Calculated properties

Compound & Symmetry & Method & Remark & Result \\
\hline
FeRhPtAl & Pmmm & DFT (LDA) & another spin order may be lower & total magnetic moment 3.75 μB per formula unit \\
Fe5S4 & I4/m & DFT (LDA) & another spin order may be lower & net moment 12.20 μB per formula unit \\
CoPd & R-3m & DFT-PBEsol & doubtful: the k-mesh, or the interpolation on it, may be too coarse & total spin moment per formula unit 2.18 μB \\
Co2GeSi & P21/m & DFT (LDA) & - & net magnetic moment 0.07 μB/formula unit \\
Fe7Co intermetallic & P-6m2 & r²SCAN+rVV10 & another spin order may be lower & total magnetic moment 19.62 μB/formula unit \\
lanthanum magnesium phosphide La2Mg3P4 & P63/mmc & DFT-r2SCAN & - & total spin moment 0.00 μB per formula unit \\
CoAl2 & P-62m & DFT-r2SCAN & - & net magnetic moment 0.00 μB per formula unit \\
VNiPtSi3 & I212121 & AM05 & another spin order may be lower & magnetic moment 0.62 μB per formula unit \\